In the lab, Ag (fcc, Fm-3m) shows a heat capacity of 25.1 J/(mol K) (293 K). With r2SCAN, harmonic, at constant volume, we obtain for orthorhombic Ag (Pnnm, no. 58) a constant-volume heat capacity at 298 K (r2SCAN, harmonic approximation) of 24.4 J/(mol K).